{"formula": "Pd6Pt5Sn", "sg": "Cmmm", "xc": "r²SCAN", "average volume of palladium atoms by Bader partitioning [Å^3]": 14.4, "average volume of platinum atoms by Bader partitioning [Å^3]": 16.8, "average volume of tin atoms by Bader partitioning [Å^3]": 14.0}
{"formula": "Ca2RhIn", "sg": "Cm", "xc": "r2SCAN+rVV10", "hyperbolic spectral bandwidth Δ(ħω) [eV]": 0.00, "avg. Im ε_inter for λ from 800 to 2500 nm": 23}